* LaCo2 (space group P6/mmm): DFT-r2SCAN N_5d(EF) of La in states/(eV·La atom) 0.19, N_4f(EF) of La in states/(eV·La atom) 0.024, N_3d(EF) of Co in states/(eV·Co atom) 0.24